PBEsol + spin-orbit coupling gives cubic PtBaP [P213] an electron phonon coupling lambda of 0.36, a three lowest branches share of lambda of 9 %, a superconducting temperature of 0.12 K, a superconducting temperature anisotropic of 0.11 K, a superconducting temperature by McMillan's formula of 0.15 K and a superconducting temperature by Allen and Dynes formula of 0.15 K.

PBEsol + spin-orbit coupling gives hexagonal Cu2Y2Te [P-6m2] an electron phonon coupling lambda of 0.39, a three lowest branches share of lambda of 40 %, a superconducting temperature of 0.17 K, a superconducting temperature anisotropic of 0.22 K, a superconducting temperature by McMillan's formula of 0.20 K and a superconducting temperature by Allen and Dynes formula of 0.21 K.

r2SCAN gives orthorhombic Ga4CuPdSc2 [Amm2] an electron phonon coupling lambda of 0.26, a three lowest branches share of lambda of 21 %, a superconducting temperature of 0.00 K, a superconducting temperature anisotropic of 0.00 K, a Sommerfeld coefficient with phonon enhancement of 7.3 mJ/(K² mol of formula units) and a states of both spins at Fermi level of 0.30 per eV per atom.

r2SCAN predicts that tetragonal InZn7La2 [P-4m2] has an electron phonon coupling lambda of 0.67, a three lowest branches share of lambda of 30 %, a superconducting temperature of 2.4 K, a superconducting temperature anisotropic of 2.6 K, a superconducting temperature by McMillan's formula of 2.7 K and a superconducting temperature by Allen and Dynes formula of 2.8 K.

r2SCAN predicts that tetragonal Ag2SmSi2 [I4/mmm] has an electron phonon coupling lambda of 0.20, a three lowest branches share of lambda of 19 %, a superconducting temperature without 4f moments of 0.00 K, a superconducting temperature anisotropic without 4f moments of 0.00 K, a Sommerfeld coefficient with phonon enhancement of 2.8 mJ/(K² mol of formula units) and a states of both spins at Fermi level of 0.19 per eV per atom.

r2SCAN predicts that hexagonal In2Yb [P63/mmc] has an electron phonon coupling lambda of 0.09, a three lowest branches share of lambda of 23 %, a superconducting temperature of 0.00 K, a superconducting temperature anisotropic of 0.00 K, a Sommerfeld coefficient with phonon enhancement of 2.1 mJ/(K² mol of formula units) and a states of both spins at Fermi level of 0.28 per eV per atom.

r2SCAN predicts that Mg2Ni3Al [R-3m] has an electron phonon coupling lambda of 0.13, a three lowest branches share of lambda of 24 %, a superconducting temperature of 0.00 K, a superconducting temperature anisotropic of 0.00 K, a Sommerfeld coefficient with phonon enhancement of 5.4 mJ/(K² mol of formula units) and a states of both spins at Fermi level of 0.33 per eV per atom.

r2SCAN gives orthorhombic TiSi [Cmcm] an electron phonon coupling lambda of 0.16, a three lowest branches share of lambda of 38 %, a superconducting temperature of 0.00 K, a superconducting temperature anisotropic of 0.00 K, a Sommerfeld coefficient with phonon enhancement of 1.6 mJ/(K² mol of formula units) and a states of both spins at Fermi level of 0.30 per eV per atom.

r2SCAN gives hexagonal Ta3SnS6 [P63/mcm] an electron phonon coupling lambda of 0.38, a three lowest branches share of lambda of 3 %, a superconducting temperature of 0.18 K, a superconducting temperature anisotropic of 0.19 K, a superconducting temperature by McMillan's formula of 0.21 K and a superconducting temperature by Allen and Dynes formula of 0.21 K.

PBEsol + spin-orbit coupling gives ZrPtAl [P-62c] an electron phonon coupling lambda of 0.42, a three lowest branches share of lambda of 21 %, a superconducting temperature of 0.32 K, a superconducting temperature anisotropic of 0.42 K, a superconducting temperature by McMillan's formula of 0.37 K and a superconducting temperature by Allen and Dynes formula of 0.38 K.

r2SCAN predicts that hexagonal Ti2P [P-62m] has an electron phonon coupling lambda of 0.67, a three lowest branches share of lambda of 16 %, a superconducting temperature of 6.2 K, a superconducting temperature anisotropic of 7.8 K, a superconducting temperature by McMillan's formula of 6.6 K and a superconducting temperature by Allen and Dynes formula of 6.8 K.

r2SCAN predicts that beta-V2N has an electron phonon coupling lambda of 0.45, a three lowest branches share of lambda of 34 %, a superconducting temperature of 1.1 K, a superconducting temperature anisotropic of 1.3 K, a superconducting temperature by McMillan's formula of 1.3 K and a superconducting temperature by Allen and Dynes formula of 1.3 K.

PBEsol + spin-orbit coupling gives tetragonal Co2HfSi2 [I4/mmm] an electron phonon coupling lambda of 0.22, a three lowest branches share of lambda of 38 %, a superconducting temperature of 0.00 K, a superconducting temperature anisotropic of 0.00 K, a Sommerfeld coefficient with phonon enhancement of 6.3 mJ/(K² mol of formula units) and a states of both spins at Fermi level of 0.44 per eV per atom.

PBEsol predicts that hexagonal InCu4Mn [P63mc] has an electron phonon coupling lambda (carriers by spin, minority) of 0.089 and a transport electron phonon coupling (carriers by spin, minority) of 0.094.